Simulation summary

With PBEsol, we obtain for SnSiO₄ [Cmmm, #65] a unit cell volume of 119.4 Å³ and a number of formula units Z of 2.
Calculations on RbF₂ [I4/mmm, #139] with PBEsol yield a volume of the unit cell of 111.0 Å³, a number of formula units Z of 2 and a volume per atom of 18.50 Å³.